Calculated properties

Calculations on C on the Si site (CSi) in hexagonal Al₄C₄Si with r²SCAN with HSE06 band edges yield an emission FWHM at 300 K for electron capture in charge state +1 of 0.55 eV.

With r²SCAN+rVV10, we obtain for orthorhombic Ba₂InS₅Y (space group Cmc2₁, #36) a formation energy per atom of -2.1 eV atom⁻¹.

With r2SCAN, we obtain for hexagonal Mg₂Pt₃Sr (space group P6/mmm, #191) a formation energy per atom of -0.8 eV atom⁻¹.

With r²SCAN shifted to the HSE06 gap+SOC, we obtain for orthorhombic BiMgO₅Ta (space group Pbca, #61) a refractive index along the a axis at 589 nm of 2.25, a refractive index along the b axis at 589 nm of 2.25 and a refractive index along the c axis at 589 nm of 2.21.

Calculations on tetragonal Ga₄PtRh (space group I4₁/amd, #141) with r2SCAN yield a wavelength of the dip in reflectivity of 440 nm and a dip reflectivity R_dip of 41 %.

With r2SCAN, we obtain for tetragonal BiO₂Zr₂ (space group I4/mmm, #139) a Fermi-level density of states g(E_F) in the presence of SOC of 0.30 per eV per atom.

With HSE06, we obtain for monoclinic LaN₄O₂P₂Sc (space group C2/c, #15) (temperature: 300) a BTE-predicted c-direction phonon thermal conductivity κ_ph at 300 K in HSE06 of 12.66 W/(m·K).

With r²SCAN+rVV10, we obtain for PuBr5Cl (space group Cm) a mean atoms-in-molecules (AIM) basin volume for Pu of 18.7 Å³, a mean atoms-in-molecules (AIM) basin volume for Br of 36.0 Å³ and a mean atoms-in-molecules (AIM) basin volume for Cl of 29.9 Å³.

With r2SCAN, we obtain for Ba3SrIn2 (space group Pmc21) a calculated bandgap of 0.0 eV.

With r²SCAN+rVV10, we obtain for R-3m Sb2Te2Se(0001) on R-3m Bi2Se3(0001) a work of separation per unit area of 0.317 J/m^2, a shortest nearest-neighbour distance across the interface of 3.77 Å and an interfacial dipole energy of -0.217 eV.

With r²SCAN+rVV10, we obtain for Ba2Sr5Bi3O2 (space group I4/mmm) a local magnetic moment on Ba of 0.10 μ_B.

Calculations on InAs (indium monoarsenide) (on the r2SCAN+rVV10 structure) with PBE0 yield a calculated bandgap of 0.9 eV. Experiment gives InAs (F-43m) a band gap of 0.35 eV (298 K).